Computed values

BiMn2I8 [C2/m] was studied in r2SCAN+U+rVV10, where its Mn–I nearest-neighbor distance equals 2.68 Å and its Bi–I nearest-neighbor distance equals 3.08 Å.

Within HSE06 hybrid DFT, Ba3Si4As6 [P21/m] is found to have a computed Eg (direct) of 0.91 eV and a computed band-gap energy (incl. SOC) of 0.90 eV.

The (111) surface of Heusler Co2MnSb [Fm-3m] (ending in Mn over Co and, on the other side, ending in Co over Sb) was studied in r2SCAN meta-GGA, where its average surface energy of the two slab faces equals 2.08 J/m2 and its tensile surface stress averaged over both faces and all in-plane directions equals 1.3 N/m.

layered hexagonal MgMoN2 was studied in r2SCAN with spin–orbit coupling (remark: The undoped crystal's own electrons and holes change the coefficient by 10 μV/K or more up to 10¹⁸ per cm³ at 900 K, and the second set's often at heavier doping and lower temperature too. Those values hang on the gap, and on giving electrons and holes the same relaxation time. r2SCAN usually makes a gap too narrow. HSE06 gives these bands a gap of 1.24 eV), where its Seebeck coefficient α at 600 K without doping equals 79 μV K⁻¹ and its Seebeck coefficient α at 900 K without doping equals 52 μV K⁻¹.

Within r2SCAN meta-GGA, Sr6Ag3Fe5O10Se4 [C222, #21] is found to have a DOS at the Fermi level of 0.31 per eV per atom.

Zr5Co19P12 [P-62m, #189] was studied in r2SCAN meta-GGA, where its largest atom-resolved magnetic moment equals 1.52 μB, its μ0M equals 0.33 T, its absolute DOS spin polarization at EF equals 46 % and its lowest energy among non-FM spin configurations, referenced to FM equals 16 meV per magnetic atom.

Tl2HgS4 [Pnma, #62] was studied in r2SCAN+rVV10, where its volume equals 24.9 Å3/atom.

La4Bi2SbAs [P2/m, #10] was studied in r2SCAN+rVV10, where its electron occupation of the 5d subshell per lanthanum atom equals 1.9, its electron occupation of the 4f subshell per lanthanum atom equals 0.2, its barycentre of the filled part of the La 4f band referenced to the Fermi energy equals -1.19 eV, its electron occupation of the 6s subshell per bismuth atom equals 1.6, its barycentre of the filled part of the Bi 6s band referenced to the Fermi energy equals -10.10 eV and its electron occupation of the 6p subshell per bismuth atom equals 3.7.

Ti12CO3N2 [Cmm2] (at 2.5 GPa) was studied in r2SCAN meta-GGA, where its density of states within about 0.4 eV of the Fermi energy equals 0.508 states/eV per atom.

Within r2SCAN meta-GGA, HfMoAl [Amm2, #38] is found to have a computed band gap Eg of 0.00 eV.

ScFeGe [I4/mmm, #139] was studied in r2SCAN meta-GGA, where its enthalpy of formation equals -0.55 eV/atom.

wurtzite CdSe [P63mc] (+2% biaxial strain in the (10-10) plane, other dimensions held) was studied in DFT-LDA, where its frequency of the lowest Γ-point optical mode (negative values denote imaginary frequencies) equals 36.82 1/cm.